Calculated properties

At the r2SCAN level, ordered RbBr0.5Cl0.5 (P4/mmm) (remark: doubtful: it includes the strain energy of another functional's geometry) shows an energy of mixing from RbCl and RbBr in the Fm-3m structure of 9.527 meV/atom.